Computed values

With SevenNet-l3i5 (machine-learned potential), we obtain for Ge2HfSnO6 in P4/mmm, no. 123 a cell volume of 134.0 Å³ and a number of formula units Z of 1. With MEAM (force field), we obtain for FeCo2Ni2 in R-3m, no. 166 a cell volume V (hexagonal axes, Z = 3) of 167.8 Å³. Calculations on TlBiHg2S4 in P2/c, no. 13 with r2SCAN+rVV10 yield a unit-cell volume of 413.3 Å³ and a number of atoms in the cell of 16. Calculations on Cu3SeCl2 in Cc with r2SCAN yield a cell volume V (Z = 4) of 478.8 Å³.